Calculated properties

According to r²SCAN+rVV10, Ca3PdO4 (space group Cmce, no. 64) has a net magnetic moment of 0.00 μB per formula unit.
At the r²SCAN+SOC level, LaCoNb2O7Br (space group P4/mmm) (remark: another spin order may be lower) shows a net magnetic moment of 3.01 μB per formula unit.
At the PBEsol+SOC level, Ba2GaFe3O8 (space group P3, no. 143) (remark: not the ground state) shows a net magnetic moment of 14.97 μB per formula unit.
According to r²SCAN+rVV10, WTeS (space group Cm) has a net magnetic moment of 0.00 μB per formula unit.
According to r²SCAN+rVV10, CoSi2Bi (space group P4/nmm) has a net magnetic moment of 0.00 μB per formula unit.
According to r2SCAN meta-GGA, monoclinic ZrO2 (space group P21/c) has a net magnetic moment of 0.00 μB per formula unit.
At the r²SCAN+rVV10 level, KGdHgSe3 (space group Cmcm) shows a net magnetic moment of 0.00 μB per formula unit.
At the r2SCAN meta-GGA level, BaW28Al6Ge2B32 (space group Cmmm, no. 65) shows a net magnetic moment of 0.00 μB per formula unit.
At the r2SCAN meta-GGA level, TiPd2Pt (space group I4/mmm, no. 139) shows a net magnetic moment of 0.00 μB per formula unit.
At the HSE06 hybrid DFT level, LaCoRhPt3 (space group Imma) (remark: not the ground state) shows a net magnetic moment of 2.82 μB per formula unit.
At the r²SCAN+rVV10 level, barium carbodiimide (space group I4/mcm, no. 140) shows a net magnetic moment of 0.00 μB per formula unit.
At the HSEsol level, CsKSbCl6 (space group P-1) shows a net magnetic moment of 0.00 μB per formula unit.
At the DFT (PBEsol) level, BiRhSe (space group P213) shows a net magnetic moment of 0.00 μB per formula unit.
At the r²SCAN+rVV10 level, Ag4WTe4 (space group P-3m1) shows a net magnetic moment of 0.00 μB per formula unit.
According to r2SCAN meta-GGA, NbMoO4 (space group Cmmm, no. 65) has a net magnetic moment of 0.00 μB per formula unit.
According to r2SCAN meta-GGA, HfFe2Pd5 (space group P4/mmm, no. 123) has a net magnetic moment of 7.22 μB per formula unit.
At the DFT-LDA level, MnFe2PdNi2 (space group Cm, no. 8) (remark: another spin order may be lower) shows a net magnetic moment of 9.33 μB per formula unit.
At the r2SCAN meta-GGA level, chromous oxide (space group P42/mmc, no. 131) shows a net magnetic moment of 0.00 μB per formula unit.
At the r²SCAN+rVV10 level, Sc3S4 (space group I4/mmm) shows a net magnetic moment of 0.00 μB per formula unit.
According to rMS-RPBEl, Mn3Pd (space group Pm-3m) has a net magnetic moment of 3.29 μB per formula unit.
According to PBEsol+SOC, Ce2PtRh5B2 (space group I4/mmm, no. 139) (remark: another spin order may be lower) has a net magnetic moment of 0.85 μB per formula unit.
According to r2SCAN meta-GGA, gallium orthotantalate (space group C2/m, no. 12) has a net magnetic moment of 0.00 μB per formula unit.
According to r2SCAN meta-GGA, Nd2Tb4O9 (space group P2/m) (remark: 4f moments left out) has a net magnetic moment of 0.00 μB per formula unit.
At the r2SCAN meta-GGA level, skutterudite cobalt triarsenide shows a net magnetic moment of 0.00 μB per formula unit.